First-principles data

Pd5Ni2Sb [No. 139] was studied in DFT (r2SCAN), where its magnetic moment per formula unit equals 0.00 μB.
Within DFT (r2SCAN), La7Ti8Sb8O45(BO3) [P3] is found to have a magnetic moment per formula unit of 0.00 μB.
Within DFT (r2SCAN), Ca2LaRuO6 [P21] is found to have a net moment per formula unit of 0.00 μB.
TaAgCs2Te4 [No. 2] was studied in r2SCAN+rVV10, where its net moment equals 0.00 μB/formula unit.
Gd5As2O10Cl [No. 12] was studied in DFT (r2SCAN), where its net magnetisation equals 0.00 μB per formula unit.
FeMn2CrSc2 [No. 12] was studied in rVV10 (remark: doubtful; another spin order may be lower), where its total spin moment per formula unit equals 2.73 μB.
ZnCo4Hf [No. 216] was studied in DFT (LDA) (remark: doubtful), where its magnetic moment equals 2.59 μB per formula unit.
monoclinic NbTe2 was studied in vdW-DF3-opt2, where its total magnetic moment per formula unit equals 0.00 μB.
Within r2SCAN+rVV10, SnSr2Se4 [No. 40] is found to have a net moment per formula unit of 0.00 μB.
Within r2SCAN+rVV10, RuY [No. 221] is found to have a total spin moment of 0.00 μB per formula unit.
Within DFT (r2SCAN), Ir2MoO6 [P312] is found to have a net moment of 0.00 μB/formula unit.
CuCs3F6 [No. 225] was studied in DFT (PBE), where its magnetic moment equals 0.00 μB/formula unit.